[HSE] La4N2S3 (space group C2/c): min. optical phonon freq. at Γ (imag. as negative) = 64.91 cm^-1
[vdW-DF-C09] NaGaS2 (space group P-3m1): min. optical phonon freq. at Γ (imag. as negative) = 132.6 cm^-1
[r²SCAN] Rh3CuGa2 (space group P-3m1): min. optical phonon freq. at Γ (imag. as negative) = 133.8 cm^-1
[r²SCAN] SnHgAg2S3Se (space group Cm), uniaxial strain ε = -1% along [010]: min. optical phonon freq. at Γ (imag. as negative) = 20.32 cm^-1
[GGA-PBEsol] Ni6SiSb (space group P4/mmm): min. optical phonon freq. at Γ (imag. as negative) = 120.9 cm^-1, basal-plane ρ_e-ph at 300 K = 18.98 uOhm cm, phonon-limited resistivity along the c axis at 300 K = 28.53 uOhm cm, λ_ep = 0.170, electron mean free path λ (300 K) = 8.712 nm
[GGA-PBEsol] Mg2Ca4Sb3As (space group Cm), fixed Sr4Mg2Sb3As cell: min. optical phonon freq. at Γ (imag. as negative) = 58.97 cm^-1
[r²SCAN] Sc5Al2N7 (space group R-3m), +0.5% biaxial strain in the (0001) plane: min. optical phonon freq. at Γ (imag. as negative) = 92.93 cm^-1, average lattice thermal conductivity at 300 K = 16.73 W/(m·K), phonon thermal conductivity perpendicular to the c-axis at 300 K = 16.84 W/(m·K), lattice thermal conductivity in the c direction at 300 K = 16.51 W/(m·K), Tr(κ_L)/3 at 300 K with zero isotopic mass variance = 16.73 W/(m·K)
[GGA-PBEsol] TiMgO3 (space group Cmcm): min. optical phonon freq. at Γ (imag. as negative) = -81.27 cm^-1, mean high-frequency relative permittivity = 5.752, isotropically averaged refractive index n(λ → ∞) = 2.398; vs expt.: TiMgO3 (geikielite (hexagonal), R-3): refractive index 2.19 (mean index)
[MACE-MPA-0 (machine-learned potential)] TlNa2PO4 (space group I-42m): min. optical phonon freq. at Γ (imag. as negative) = 32.69 cm^-1
[MACE-MPA-0 (machine-learned potential)] Mo4Ti4C3N (space group I4mm): min. optical phonon freq. at Γ (imag. as negative) = 127.6 cm^-1
[r²SCAN] ZnPdRuY2 (space group Imm2): min. optical phonon freq. at Γ (imag. as negative) = 109.7 cm^-1
[GGA-PBEsol] Ni3NCl2I (space group Pm): min. optical phonon freq. at Γ (imag. as negative) = 62.73 cm^-1